Simulation summary

Calculations on a bilayer with PtSSe on top of PtTe2 with r²SCAN+rVV10 with HSE06 band edges yield a conduction band offset of the top layer with respect to the bottom layer of 0.065 eV. With r²SCAN+rVV10 with HSE06 band edges, we obtain for a bilayer with HfS3 on top of MoO3 (remark: unreliable, as it has next to no gap) a conduction band offset of the top layer with respect to the bottom layer of 1.34 eV. With r²SCAN+rVV10 with HSE06 band edges, we obtain for a bilayer with PtTe2 on top of MoSi2N4 a conduction band offset of the top layer with respect to the bottom layer of -0.249 eV. Calculations on a bilayer with WSi2N4 on top of SnS2 with r²SCAN+rVV10 with HSE06 band edges yield a conduction band offset of the top layer with respect to the bottom layer of 1.961 eV. With r²SCAN+rVV10 with HSE06 band edges, we obtain for a bilayer with PdS2 on top of WTeSe a conduction band offset of the top layer with respect to the bottom layer of -0.0662 eV. With r²SCAN+rVV10 with HSE06 band edges, we obtain for a bilayer with SnSe2 on top of MoSi2N4 a conduction band offset of the top layer with respect to the bottom layer of -1.450 eV. With r²SCAN+rVV10 with HSE06 band edges, we obtain for a bilayer with GaS on top of MgAl2S4 a conduction band offset of the top layer with respect to the bottom layer of -0.598 eV. Calculations on a bilayer with PtS2 on top of ZrNCl with r²SCAN+rVV10 with HSE06 band edges yield a conduction band offset of the top layer with respect to the bottom layer of 0.249 eV.